Simulation summary

trigonal SrCrTcO6 (P312) was studied in r²SCAN, where its volume equals 13.3 Å³ per atom.
Within LDA, tetragonal NbSbTe (P4/nmm) is found to have a volume of 22.5 Å³ per atom.
Within PET-MAD-S 1.6 (machine-learned potential), tetragonal Zn2SnSiP4 (I-4) is found to have a volume of 20.7 Å³ per atom.
rhombohedral TlPb2LaSnSe4S (R3m) was studied in r²SCAN, where its volume equals 30.1 Å³ per atom.